First-principles data

r²SCAN run on SrAuGe3 (I4mm) finished: unscreened plasma energy of free electrons = 5.09 eV, least unscreened plasma energy over polarisations = 2.43 eV, lowest plasmon = 13.37 eV, sunlight absorbed by an opaque piece = 41 %, daylight through a 10 nm film = 23 %, width of hyperbolic range = 0.00 eV
r²SCAN run on Y₃NiPd₂ (P2₁/m, no. 11) finished: mean Bader basin volume (Y) = 16.5 Å³, mean Bader basin volume (Ni) = 24.0 Å³, mean Bader basin volume (Pd) = 28.0 Å³
r²SCAN with HSE06 band edges run on HgBeSe₂ (I-42d, no. 122), substitutional cobalt on the mercury site, Δμ at the growth limit of lowest defect ΔHf finished: formation energy with Fermi level in mid gap = 0.08 eV
r²SCAN+D4 run on CaO₂ (C2/c, no. 15), uniaxial ε_[010] = +3%, ε⊥ = 0 (remark: without LO-TO splitting) finished: highest zone-center phonon = 886 cm⁻¹
r²SCAN run on sulvanite Cu3NbSe4 (P-43m) finished: largest longitudinal e = 0.13 C/m², largest longitudinal d = 3.2 pC/N, largest shear d = 5.6 pC/N, size of hydrostatic d = 0.0 pC/N, largest longitudinal g = 49.6 mV m/N, largest thickness coupling k2 = 0.4 %
r²SCAN+rVV10 run on Rb₂CaCdSb₂ (Ibam, no. 72) finished: electron density of states mass = 1.5 m_e, effective density of conduction states at 300 K = 4.8e+19 per cm³, distance to the next conduction band = 0.10 eV, hole mass = 1.7 m_e, hole density of states mass = 3.5 m_e, effective density of valence states at 300 K = 1.6e+20 per cm³
r²SCAN with spin–orbit coupling run on Rb₃TlO₃ (P2₁/c, no. 14), conduction electrons finished: Seebeck coefficient at 300 K (doping 1e+18 per cm³) = -399 μV/K, Seebeck coefficient at 300 K (doping 1e+19 per cm³) = -209 μV/K, Seebeck coefficient at 300 K (doping 1e+20 per cm³) = -68 μV/K
r²SCAN run on BaSr₆Mg₆ (Immm, no. 71) finished: formation energy = 0.01 eV per atom
r²SCAN run on LiLa2HO3 (Immm) finished: volume = 12.4 Å³ per atom
r²SCAN run on Ca₂NiRhN₂ (Pmmm, no. 47) finished: states at the Fermi level per eV per atom of its element (Ca 3d) = 0.17, states at the Fermi level per eV per atom of its element (Ni 3d) = 0.68, states at the Fermi level per eV per atom of its element (Rh 4d) = 0.67, states at the Fermi level per eV per atom of its element (N 2p) = 0.32
r²SCAN+rVV10 run on Sr₂Au₂Sb (Immm, no. 71) finished: unscreened plasma energy of free electrons = 4.45 eV, least unscreened plasma energy over polarisations = 3.03 eV, lowest plasmon = 9.40 eV, sunlight absorbed by an opaque piece = 50 %, daylight through a 10 nm film = 25 %, width of hyperbolic range = 0.00 eV
r²SCAN run on TiFeCo₂Ir₂Ga₂ (P-4m2, no. 115) finished: field gradient Vzz (Ti) = -0.03 ×10²¹ V/m², field gradient's asymmetry (Fe) = 0.00, field gradient Vzz (Co) = -0.36 ×10²¹ V/m², quadrupole coupling size (Co) = 3.65 MHz